formula; symmetry; method; remark; result; experiment
Sr2ZnMoN4; Pmmn; r²SCAN; -; "formation energy relative to the convex hull 21 meV atom⁻¹; cohesive energy (E_coh) 4.58 eV atom⁻¹; ρ 5.18 g/cm^3"; -
LiPdF3; Immm; r²SCAN; -; "formation energy relative to the convex hull 66 meV atom⁻¹; cohesive energy (E_coh) 3.71 eV atom⁻¹; ρ 4.59 g/cm^3"; -
Sr4BiAsI2; P2/m; r2SCAN+rVV10; -; "formation energy relative to the convex hull 20 meV atom⁻¹; cohesive energy (E_coh) 3.61 eV atom⁻¹; ρ 4.87 g/cm^3; ΔE_f with SOC -1.562 eV atom⁻¹"; -
C4H2N2O2STl2; P21/c; r2SCAN+rVV10; -; "formation energy relative to the convex hull 117 meV atom⁻¹; cohesive energy (E_coh) 4.92 eV atom⁻¹; ρ 5.12 g/cm^3; ΔE_f with SOC -0.391 eV atom⁻¹"; -
C15H12Cl2N2; P-1, No. 2; r2SCAN+rVV10; -; "formation energy relative to the convex hull 295 meV atom⁻¹; cohesive energy (E_coh) 5.05 eV atom⁻¹; ρ 1.53 g/cm^3"; -
Ag2S3; Fdd2; r2SCAN+rVV10; -; "formation energy relative to the convex hull 113 meV atom⁻¹; cohesive energy (E_coh) 3.10 eV atom⁻¹; ρ 4.64 g/cm^3"; -
AuGe12Si16P3; P1, No. 1; r²SCAN; -; "formation energy relative to the convex hull 72 meV atom⁻¹; cohesive energy (E_coh) 4.19 eV atom⁻¹; ρ 3.99 g/cm^3; ΔE_f with SOC 0.025 eV atom⁻¹"; -
NaP15; P-1, No. 2; r2SCAN+rVV10; -; "formation energy relative to the convex hull 0.0 meV atom⁻¹; cohesive energy (E_coh) 3.50 eV atom⁻¹; ρ 2.36 g/cm^3"; -
TiHfI6; C2/m, No. 12; r2SCAN+U+rVV10; -; "formation energy relative to the convex hull 0.0 meV atom⁻¹; ρ 5.38 g/cm^3; ΔE_f with SOC -1.017 eV atom⁻¹"; -
Li6NaSbO6; R-3m, No. 166; r²SCAN; -; "formation energy relative to the convex hull 0.0 meV atom⁻¹; cohesive energy (E_coh) 4.14 eV atom⁻¹; ρ 3.43 g/cm^3; ΔE_f with SOC -1.982 eV atom⁻¹"; -
RhLaNaH5; P4/nmm, No. 129; r²SCAN; -; "formation energy relative to the convex hull 56 meV atom⁻¹; cohesive energy (E_coh) 3.27 eV atom⁻¹; ρ 4.39 g/cm^3"; -
NiC6N2H4Br2; Pmc21; r2SCAN+rVV10; -; "formation energy relative to the convex hull 246 meV atom⁻¹; cohesive energy (E_coh) 4.95 eV atom⁻¹; ρ 2.58 g/cm^3"; -
Tl4PaSe4; C2/m; r2SCAN+rVV10; -; "formation energy relative to the convex hull 0.0 meV atom⁻¹; cohesive energy (E_coh) 3.89 eV atom⁻¹; ρ 8.22 g/cm^3; ΔE_f with SOC -0.830 eV atom⁻¹"; -
AlCsF4; P-62m, No. 189; r²SCAN; -; "formation energy relative to the convex hull 0.0 meV atom⁻¹; cohesive energy (E_coh) 4.95 eV atom⁻¹; ρ 4.07 g/cm^3"; -
NpCs2Cl4F2; I4/mmm, No. 139; r2SCAN+U; -; "formation energy relative to the convex hull 38 meV atom⁻¹; ρ 3.92 g/cm^3"; -
Lu5As2O10Cl; C2/m, No. 12; r²SCAN; -; "formation energy relative to the convex hull 7 meV atom⁻¹; cohesive energy (E_coh) 6.26 eV atom⁻¹; ρ 8.20 g/cm^3"; -
C14H12O4S; Cc, No. 9; r2SCAN+rVV10; -; "formation energy relative to the convex hull 261 meV atom⁻¹; cohesive energy (E_coh) 5.05 eV atom⁻¹; ρ 1.56 g/cm^3"; -
CuGeO3; P-1, No. 2; r²SCAN; -; "formation energy relative to the convex hull 62 meV atom⁻¹; cohesive energy (E_coh) 4.60 eV atom⁻¹; ρ 5.38 g/cm^3"; CuGeO3 (Pmma): density = 5.11 g/cm³
BiCa4SbO; I4mm, No. 107; r2SCAN+rVV10; -; "formation energy relative to the convex hull 0.0 meV atom⁻¹; cohesive energy (E_coh) 4.25 eV atom⁻¹; ρ 4.68 g/cm^3; ΔE_f with SOC -1.808 eV atom⁻¹"; -
CuPr2O4; Cmce, No. 64; r2SCAN+U; 4f levels left out; "formation energy relative to the convex hull 24 meV atom⁻¹; ρ 7.27 g/cm^3; net moment of the non-4f electrons 0.00 μB per formula unit"; -
NbTl2KS4; Pmn21, No. 31; r2SCAN+rVV10; -; "formation energy relative to the convex hull 60 meV atom⁻¹; cohesive energy (E_coh) 4.03 eV atom⁻¹; ρ 4.43 g/cm^3; ΔE_f with SOC -0.904 eV atom⁻¹"; -
V2Mg2O7; C2/m, No. 12; r²SCAN; -; "formation energy relative to the convex hull 14 meV atom⁻¹; cohesive energy (E_coh) 5.74 eV atom⁻¹; ρ 3.29 g/cm^3"; V2Mg2O7 (phase not stated): density = 3.1 g/cm³ (298 K)
RbAc2NpO8; P2/m, No. 10; r²SCAN; -; "formation energy relative to the convex hull 81 meV atom⁻¹; cohesive energy (E_coh) 5.70 eV atom⁻¹; ρ 7.36 g/cm^3; ΔE_f with SOC -2.825 eV atom⁻¹"; -
Na6O9Se2; Fm-3m, No. 225; r²SCAN; -; "formation energy relative to the convex hull 14 meV atom⁻¹; cohesive energy (E_coh) 3.65 eV atom⁻¹; ρ 3.02 g/cm^3"; -
In2Ag2TeSe3; C2, No. 5; r2SCAN+rVV10; -; "formation energy relative to the convex hull 8 meV atom⁻¹; cohesive energy (E_coh) 3.23 eV atom⁻¹; ρ 5.80 g/cm^3; ΔE_f with SOC -0.446 eV atom⁻¹"; -
Al2Cs3H9; P63/mmc, No. 194; r²SCAN; -; "formation energy relative to the convex hull 0.0 meV atom⁻¹; cohesive energy (E_coh) 2.50 eV atom⁻¹; ρ 3.05 g/cm^3"; -
orthorhombic FeGdO3; -; r2SCAN+U; -; "formation energy relative to the convex hull 0.0 meV atom⁻¹; ρ 7.51 g/cm^3"; density = 7.531 g/cm³ (single crystal, X-ray density, X-ray diffraction)
ZnMoF6; R-3; r2SCAN+U; -; "formation energy relative to the convex hull 0.0 meV atom⁻¹; ρ 4.35 g/cm^3"; -
KLuFeS3; Cm; r²SCAN; -; "formation energy relative to the convex hull 17 meV atom⁻¹; cohesive energy (E_coh) 4.71 eV atom⁻¹; ρ 4.13 g/cm^3"; -
AlHoF6; Fm-3m, No. 225; r²SCAN; 4f levels left out; "formation energy relative to the convex hull 48 meV atom⁻¹; ρ 4.10 g/cm^3"; -
MnPb5Sb2O11; Cmcm, No. 63; r2SCAN+U; -; "formation energy relative to the convex hull 0.0 meV atom⁻¹; ρ 8.67 g/cm^3; ΔE_f with SOC -1.496 eV atom⁻¹"; -
TlKRb2F4; P2/m, No. 10; r²SCAN; -; "formation energy relative to the convex hull 17 meV atom⁻¹; cohesive energy (E_coh) 3.61 eV atom⁻¹; ρ 4.78 g/cm^3; ΔE_f with SOC -2.598 eV atom⁻¹"; -